MgTa2O6 (space group P321), for T = 600 K | r2SCAN | median free path (heat carriers): 31 nm | median speed (heat carriers): 3.1 km/s | median lifetime (heat carriers): 8.2 ps
SrCaF4 (space group P4/mmm), at 300 K | r2SCAN | median free path (heat carriers): 14 nm | median speed (heat carriers): 3.0 km/s | median lifetime (heat carriers): 4.4 ps
La2WN4 (space group Fddd), for T = 600 K | r2SCAN | median free path (heat carriers): 16 nm | median speed (heat carriers): 2.5 km/s | median lifetime (heat carriers): 5.9 ps
GaAsO4 (space group I41md), at 300 K | r2SCAN | median free path (heat carriers): 34 nm | median speed (heat carriers): 4.2 km/s | median lifetime (heat carriers): 6.7 ps